DFT results

When Al2Ir2FeTi2Mg (space group P-4m2, No. 115) is calculated with r2SCAN, the maximum sphere-projected spin moment is 2.23 μB.
We ran r2SCAN+rVV10 on a-In0.45Sn0.4W0.15O1.925 (remark: a learned potential made the glass; this method failed its lab check; its conductivities tend to be low) and found that its harmonic (Allen-Feldman) thermal conductivity at 600 K is 0.802 W/m·K.
When Sc3SiS2 (space group Immm, No. 71) is calculated with HSE12+SOC, the mean density of states in a window of roughly ±0.4 eV centred on EF is 0.228 states/eV per atom.
We ran HSE06 on a N interstitial in a-Al0.25Si0.125O0.625 (mean of the individual site values) (remark: this method missed its lab check; a learned potential made the glass; HSE06 spreads holes too much in silica; often inside a band) and found that its vertical charge transition level above the VBM, charge 0 to +1 is -0.18 eV and its energy separation from the vertical 0 → +1 level up to the conduction band edge is 5.95 eV.